## InGa2AlO6 [P-1]
r2SCAN meta-GGA results
total spin moment per formula unit: 0.00 μB

## MnSe [P6_3/mmc]
revPBE results
remark: not the ground state
total spin moment per formula unit: 4.68 μB

## Li3CuF6 [R-3]
HSE06 hybrid DFT results
remark: other calculations of this phase find no net moment
total spin moment per formula unit: 2.0 μB

## CdSe [Pm-3m]
r2SCAN+rVV10 results
total spin moment per formula unit: 0.00 μB

## Gd2Ni2GeSi [P-6m2]
mBEEF results
remark: another spin order may be lower
total spin moment per formula unit: 15.17 μB

## Ca2MgMoO6 [P2_1/c]
r2SCANh results
total spin moment per formula unit: 0.00 μB

## AuMnS2 [P2/c]
r2SCAN meta-GGA results
remark: another spin order may be lower
total spin moment per formula unit: 2.33 μB

## La2C2O [P4/nmm]
r2SCAN+rVV10 results
total spin moment per formula unit: 0.00 μB

## Ag2FeCuAs2O8 [P-4]
optB86b-vdW results
remark: another spin order may be lower
total spin moment per formula unit: 4.35 μB

## TiZrCoSi2 [F222]
N12 results
remark: another spin order may be lower
total spin moment per formula unit: 0.87 μB

## ThCr2Si2-type SmNi2As2
r2SCAN meta-GGA results
remark: 4f moments left out
total spin moment per formula unit: 0.00 μB

## TiVF6 [R-3]
r2SCAN+rVV10 results
total spin moment per formula unit: 3.00 μB

## Li2NbAs2 [P-3m1]
r2SCAN meta-GGA results
remark: the magnetic order is undecided
total spin moment per formula unit: 0.63 μB

## Rh2MnAl [P4/mmm]
MS2 results
remark: other calculations of this phase find no net moment
total spin moment per formula unit: 4.16 μB

## RhTiSbO6 [P4_2nm]
r2SCAN+U results
total spin moment per formula unit: 0.00 μB

## Lu4NbV3Si4 [I-42m]
AM05 results
total spin moment per formula unit: 0.00 μB

## Rb2NaScF6 [Fm-3m]
r2SCAN+rVV10 results
total spin moment per formula unit: 0.00 μB

## B3P [Pa-3]
r2SCAN meta-GGA results
total spin moment per formula unit: 0.00 μB

## Mn2OSe [Fdd2]
DFT-LDA results
total spin moment per formula unit: 0.00 μB

## BaTi2Se5 [P-1]
r2SCAN meta-GGA results
total spin moment per formula unit: 0.00 μB

## Ca2CuZn2P3 [P63/mmc]
r2SCAN+rVV10 results
total spin moment per formula unit: 0.00 μB

## BiMg2GaO6 [R3]
r2SCAN meta-GGA results
total spin moment per formula unit: 0.00 μB

## W12HgC11 [P-6m2]
r2SCAN meta-GGA results
total spin moment per formula unit: 0.00 μB

## RbCuF3 [I4/mcm]
r2SCAN meta-GGA results
total spin moment per formula unit: 0.00 μB

## WReSSe3 [P3m1]
PBE+D3(BJ) results
total spin moment per formula unit: 0.45 μB

## Hf4MnFe3 [P4/mmm]
DFT (PBEsol) results
total spin moment per formula unit: 0.33 μB

## TlPd2TiO5 [Pmmm]
r2SCAN meta-GGA results
remark: the magnetic order is undecided
total spin moment per formula unit: 0.04 μB

## V4WB2P2 [Cmce]
DFT (PBEsol) results
total spin moment per formula unit: 0.00 μB

## KTaO2 [P-6m2]
r2SCAN+rVV10 results
total spin moment per formula unit: 0.00 μB

## CaHf3S6 [C2/m]
DFT (PBEsol) results
total spin moment per formula unit: 0.00 μB

## TbH4 [I4/mmm]
r2SCAN meta-GGA results
remark: 4f moments left out
total spin moment per formula unit: 0.00 μB

## MgPd2In2 [P-3m1]
r2SCAN meta-GGA results
total spin moment per formula unit: 0.00 μB